* lithium iridium sodium oxide (LiIr2NaO6) (#146): PBEsol density of electronic states g(E) within roughly 0.2 eV on either side of the Fermi level 0.573 states/eV per atom
* Pd2In3 (P-3m1), -2.4% uniaxial strain along [0001]: LDA density of electronic states g(E) within roughly 0.2 eV on either side of the Fermi level 0.309 states/eV per atom
* Hf-Nb-Mo-Al compound HfNb3Mo3Al (#146): LDA (remark: doubtful: the average over energy may be far from the value at the Fermi level itself, and can even change the other way) density of electronic states g(E) within roughly 0.2 eV on either side of the Fermi level 0.687 states/eV per atom
* Rh2In5 (C2/m), (110) surface, 11.1 Å film: PBEsol density of electronic states g(E) within roughly 0.2 eV on either side of the Fermi level 0.486 states/eV per atom
* Y-Sc-Rh compound Y2ScRh3, (010)-oriented film, roughly 14 Å in thickness, a {110} face of the cubic parent, outermost rhodium substituted with iridium: r²SCAN density of electronic states g(E) within roughly 0.2 eV on either side of the Fermi level 0.514 states/eV per atom
* GaAlNAs (#17), -2% (010) biaxial strain: HSE06 (remark: doubtful: the average over energy may be far from the value at the Fermi level itself, and can even change the other way) density of electronic states g(E) within roughly 0.2 eV on either side of the Fermi level 0.092 states/eV per atom
* strontium magnesium palladium germanide (SrMgPdGe2) (#119), [100], [001] shear strain component = +1.5%: PBEsol density of electronic states g(E) within roughly 0.2 eV on either side of the Fermi level 0.335 states/eV per atom, energy relative to the unstrained structure 0.716 meV/atom, τ 0.749 GPa
* Mg-Ir-Rh compound Mg4IrRh3 (#166), (10-10) facet, film 6.3 angstroms in thickness: HSE06 density of electronic states g(E) within roughly 0.2 eV on either side of the Fermi level 0.482 states/eV per atom
* MoGeSi (#129): HSE06 density of electronic states g(E) within roughly 0.2 eV on either side of the Fermi level 0.091 states/eV per atom
* La-Rh-Zn compound LaRhZn (#189): optB88-vdW density of electronic states g(E) within roughly 0.2 eV on either side of the Fermi level 0.501 states/eV per atom
* Hf3Pt2NiAl3 (P-62m), +1.6% uniaxial strain along [0001]: r²SCAN density of electronic states g(E) within roughly 0.2 eV on either side of the Fermi level 0.324 states/eV per atom, energy relative to the unstrained structure 1.236 meV/atom
* Ti-Ru-Ir-Al compound TiRuIrAl, (110)-oriented film, about 11 Å thick, with thallium in place of the outermost aluminum: r²SCAN density of electronic states g(E) within roughly 0.2 eV on either side of the Fermi level 0.549 states/eV per atom
* W-Pd-Ag compound WPd2Ag (#123): PBEsol density of electronic states g(E) within roughly 0.2 eV on either side of the Fermi level 0.456 states/eV per atom, avg. Fermi velocity v_F 5.745 10⁵ m/s
* copper gallium tungsten oxide (CuGaW2O6) (#146), +1.6% biaxial strain in (0001), no Poisson relaxation: r²SCAN density of electronic states g(E) within roughly 0.2 eV on either side of the Fermi level 0.540 states/eV per atom, energy relative to the unstrained structure 7.215 meV/atom, mean biaxial stress (tension positive) 6.533 GPa
* niobium titanium nitride (NbTiN) (#129): HSE06 density of electronic states g(E) within roughly 0.2 eV on either side of the Fermi level 0.273 states/eV per atom, G_H 104.7 GPa, VRH-averaged elastic modulus E 272.0 GPa, elastic constant C11 403.2 GPa, elastic constant C12 179.9 GPa, elastic constant C13 150.3 GPa
* V5Ir4Pt (P4/mmm), (110) surface, 7.7 Å film: r²SCAN density of electronic states g(E) within roughly 0.2 eV on either side of the Fermi level 1.214 states/eV per atom
* Ti-Ni compound Ti3Ni (#123): PBEsol density of electronic states g(E) within roughly 0.2 eV on either side of the Fermi level 1.075 states/eV per atom, avg. Fermi velocity v_F 2.404 10⁵ m/s, Drude plasma energy ħω_p averaged over directions 3.682 eV, ab-plane unscreened plasma frequency 3.882 eV, free-carrier plasma energy in the c direction 3.244 eV, direction-averaged ρλ 11.07 10⁻¹⁶ Ω m²
* In4BAs4Sb (#160): AM05 density of electronic states g(E) within roughly 0.2 eV on either side of the Fermi level 0.035 states/eV per atom
* ScAgZnAl (F-43m), +1% biaxial strain in the (001) plane: LDA (remark: doubtful: the average over energy may be far from the value at the Fermi level itself, and can even change the other way) density of electronic states g(E) within roughly 0.2 eV on either side of the Fermi level 0.301 states/eV per atom
* AlB2-type TaB2 (#191): PBEsol density of electronic states g(E) within roughly 0.2 eV on either side of the Fermi level 0.326 states/eV per atom, avg. Fermi velocity v_F 8.903 10⁵ m/s
* Mn2NiMoO6 (R3), at 6 GPa: SOGGA11 density of electronic states g(E) within roughly 0.2 eV on either side of the Fermi level 0.543 states/eV per atom, spin polarization near E_F -41.90 %, max. atomic spin moment m_s 3.894 Bohr magnetons
* Zr2Ti2GeSi (#99), +2% (001) biaxial strain: OFR2 density of electronic states g(E) within roughly 0.2 eV on either side of the Fermi level 0.866 states/eV per atom, energy relative to the unstrained structure 11.12 meV/atom, mean biaxial stress (tension positive) 4.944 GPa
* In4NPBi2 (P3m1), at 2 GPa: HSE06 (remark: doubtful) density of electronic states g(E) within roughly 0.2 eV on either side of the Fermi level 0.364 states/eV per atom
* Mg-Sc-Pd compound MgSc2Pd3 (#123), 2.5 GPa: r²SCAN+SOC (remark: doubtful) density of electronic states g(E) within roughly 0.2 eV on either side of the Fermi level 0.454 states/eV per atom